DFT results

According to PBEsol, KO₆SnTa₂ (Fm3̄m, #225) has a Poisson's ratio (Voigt–Reuss–Hill average) of 0.324, an isotropic aggregate VP of 6.309 km s⁻¹, a transverse elastic wave velocity in the polycrystal of 3.221 km s⁻¹ and a θD from elastic constants of 458.5 K.
At the PBEsol level, cubic Sr2Si (Fm-3m) shows a Poisson's ratio (Voigt–Reuss–Hill average) of 0.255, an isotropic aggregate VP of 4.198 km s⁻¹, a transverse elastic wave velocity in the polycrystal of 2.408 km s⁻¹ and a θD from elastic constants of 241.6 K.
According to HSE06, CaPdAg4 (F-43m) has a Poisson's ratio (Voigt–Reuss–Hill average) of 0.325, an isotropic aggregate VP of 3.768 km s⁻¹, a transverse elastic wave velocity in the polycrystal of 1.921 km s⁻¹ and a θD from elastic constants of 237.2 K.
At the PET-OMAD-S (machine-learned potential) level, B2 ScAg (Pm-3m) shows a Poisson's ratio (Voigt–Reuss–Hill average) of 0.333, an isotropic aggregate VP of 4.421 km s⁻¹, a transverse elastic wave velocity in the polycrystal of 2.213 km s⁻¹ and a θD from elastic constants of 275.4 K.
According to PBEsol, Ag₇Al (Fm3̄m, #225) has a Poisson's ratio (Voigt–Reuss–Hill average) of 0.347, an isotropic aggregate VP of 4.203 km s⁻¹, a transverse elastic wave velocity in the polycrystal of 2.036 km s⁻¹ and a θD from elastic constants of 267.7 K.
According to PET-MAD-S 1.6 (machine-learned potential), AlBr₆Cs₂Na (Fm3̄m, #225) has a Poisson's ratio (Voigt–Reuss–Hill average) of 0.247, an isotropic aggregate VP of 2.912 km s⁻¹, a transverse elastic wave velocity in the polycrystal of 1.687 km s⁻¹ and a θD from elastic constants of 174.9 K.
At the PBEsol level, AgAuCuZn (Pmmm, #47) shows a Poisson's ratio (Voigt–Reuss–Hill average) of 0.386, an isotropic aggregate VP of 3.924 km s⁻¹, a transverse elastic wave velocity in the polycrystal of 1.692 km s⁻¹ and a θD from elastic constants of 232.7 K.
At the HSE06 level, CdCuPd₂ (Fm3̄m, #225) shows a Poisson's ratio (Voigt–Reuss–Hill average) of 0.356.